Y₂OS (P4/nmm)
functional: r²SCAN
elastic stiffness C11: 168 GPa
elastic stiffness C12: 73.1 GPa
elastic stiffness C13: 40.4 GPa
elastic stiffness C33: 142 GPa
elastic stiffness C44: 23.8 GPa
elastic stiffness C66: 93.2 GPa

lanthanum diselenide (P2₁/c), (001) facet, LaSe₂-terminated, with LaSe₂, LaSe₂, LaSe₂ and LaSe beneath
functional: r²SCAN+rVV10
shift of the outer La atoms toward the vacuum, relative to the slab midplane: -0.32 angstrom